Computed values

r2SCAN + spin-orbit coupling run on BaZrV2O8 (space group C2/m) finished: SOC-corrected r2SCAN band gap = 3.44 eV
r2SCAN + spin-orbit coupling run on GaI (space group I4/mmm) finished: SOC-corrected r2SCAN band gap = 1.07 eV
r2SCAN + spin-orbit coupling run on RbInAl2Cl8 (space group R-3) finished: SOC-corrected r2SCAN band gap = 4.50 eV
r2SCAN + spin-orbit coupling run on RbCu2Br2Cl (space group Cmcm) finished: SOC-corrected r2SCAN band gap = 2.17 eV